DFT results

rhombohedral SrYS<sub>2</sub> (R-3m, no. 166) | r2SCAN meta-GGA | width of the clear window above the lowest plasmon: 1.54 eV | width of the hyperbolic range of photon energy: 0.75 eV | chroma C*: 61 | lightness L*: 63 | redness a*: 22 | yellowness b*: 57
cubic ordered Hf<sub>0.25</sub>Ti<sub>0.75</sub>N (Pm-3m, no. 221) | r2SCAN meta-GGA | width of the clear window above the lowest plasmon: 0.00 eV | width of the hyperbolic range of photon energy: 0.00 eV | chroma C*: 52 | lightness L*: 89 | redness a*: -7 | yellowness b*: 52
orthorhombic ZrSBr (Pmmn, no. 59) | r2SCAN meta-GGA | width of the clear window above the lowest plasmon: 0.26 eV | width of the hyperbolic range of photon energy: 1.91 eV | chroma C*: 21 | lightness L*: 60 | redness a*: 20 | yellowness b*: 5
orthorhombic Ta<sub>3</sub>N<sub>4</sub> (Amm2, no. 38) | r2SCAN meta-GGA | width of the clear window above the lowest plasmon: 0.00 eV | width of the hyperbolic range of photon energy: 0.41 eV | chroma C*: 4 | lightness L*: 69 | redness a*: -3 | yellowness b*: -2
rhombohedral Nb<sub>4</sub>C<sub>2</sub>SCl<sub>2</sub> (R3m, no. 160) | r2SCAN+rVV10 | width of the clear window above the lowest plasmon: 0.00 eV | width of the hyperbolic range of photon energy: 0.50 eV | chroma C*: 29 | lightness L*: 81 | redness a*: -10 | yellowness b*: 27